DFT results

tetragonal MnSn2Cl6 (P42/mnm, no. 136) by r2SCAN+U+rVV10 → distance to the next valence band of its spin 0.06 eV